Calculated properties

r2SCAN predicts that the Cr-Rh-Sn compound CrRh6Sn [P4/mmm, no. 123] has a volume of the unit cell (8 atoms) of 115.8 Å³ and a volume per atom of 14.47 Å³.
r²SCAN+rVV10 predicts that Cs2C7N10 [P1, no. 1] has a volume of the unit cell (19 atoms) of 277.8 Å³.
r2SCAN predicts that the W-Re-Tc compound W2ReTc [P4_2/mmc, no. 131] has a cell volume V (Z = 2) of 122.7 Å³.
PET-OMat-S (machine-learned potential) predicts that the magnesium zinc phosphide Mg2ZnP2 [I4/mmm, no. 139] has a volume of the conventional unit cell of 213.4 Å³, a number of atoms in the cell of 10 and a volume per atom of 21.34 Å³.
r2SCAN gives the lithium scandium magnesium boride Li4Sc2MgB2 [P-6m2, no. 187] a unit-cell volume of 164.2 Å³ and a number of atoms in the cell of 9.
MS2 predicts that the Pr-Ni compound PrNi5 [P6/mmm, no. 191] has a cell volume V (6 atoms) of 81.60 Å³ and a volume per atom of 13.60 Å³.
PBEsol gives the beryllium zinc telluride BeZn2Te3 [Cmc2_1, no. 36] a unit cell volume (Z = 4) of 619.6 Å³ and a volume per atom of 25.82 Å³.
r2SCAN gives the magnesium aluminum tantalum oxide MgAl2Ta2O9 [Cc, no. 9] a unit-cell volume (56 atoms) of 575.1 Å³.